| Compound | Symmetry | Case | Functional | Remark | net spin moment [μB/atom] |
|---|---|---|---|---|---|
| ScFe2Ga | Pmma | - | r2SCAN meta-GGA | - | 1.06 |
| V3Ir2Pt | P4/mmm | - | r2SCAN meta-GGA | - | 0.00 |
| Ca6LaPt3 | P63mc | - | r2SCAN meta-GGA | - | 0.00 |
| Hf2TiCrN4 | Pmm2 | - | HSE06 hybrid DFT | - | 0.37 |
| KVTeO6 | P-31c | - | r2SCAN meta-GGA | - | 0.00 |
| CuAsTe | Pnma | - | r2SCAN meta-GGA | - | 0.00 |
| TaMoFe4 | P-3m1 | ε_biax = +2.4% in the (0001) plane | DFT (PBEsol) | doubtful | 0.51 |
| Na2In3Bi3 | P3m1 | - | r2SCAN meta-GGA | - | 0.00 |